Simulation summary

Formula  Symmetry  Case  Functional  Result
Heusler Cu2ZrAl  Fm-3m  -  r2SCAN  electron phonon coupling lambda 0.38; three lowest branches share of lambda 61 %; superconducting temperature 0.14 K; superconducting temperature anisotropic 0.15 K; superconducting temperature by McMillan's formula 0.16 K; superconducting temperature by Allen and Dynes formula 0.16 K
Ba2CuZnO4  P4/mmm, No. 123  -  r2SCAN  shear modulus 26.3 GPa; Young's modulus 70.6 GPa; Poisson ratio 0.34; density 5.55 g/cm³; hydrostatic bulk modulus 72.4 GPa; universal anisotropy index 2.7
Hf3PbN  Cmcm, No. 63  -  r2SCAN  density 13.57 g/cm³; energy above competing phases 11 meV/atom; cohesive energy 6.20 eV/atom; states at Fermi level 0.37 per eV per atom
ScRe2O6  P21/c  -  r2SCAN  plasma frequency 2.19 eV; rms Fermi velocity 2.47 ×10⁵ m/s; resistivity times mean free path 27.4 ×10⁻¹⁶ Ω m²; lowest plasma frequency 0.65 eV; highest plasma frequency 2.66 eV; resistivity times mean free path along best axis 18.0 ×10⁻¹⁶ Ω m²
TiPdSi  P2_1/m, No. 11  -  r2SCAN  permittivity at 633 nm (ε1) 1.6; permittivity at 633 nm (ε2) 27
Ga2Te2S  Cc, No. 9  at 300 K  r2SCAN+rVV10  median free path (heat carriers) 69 nm; median speed (heat carriers) 1.7 km/s; median lifetime (heat carriers) 36 ps
La2ScRh4Ge3  P-4m2  -  r2SCAN  formation energy -0.99 eV/atom
SrFeCoSi2  I-4m2  +0.75% biaxial strain in the (001) plane  r2SCAN  lowest optical phonon at the zone centre (negative if imaginary) 148.9 cm⁻¹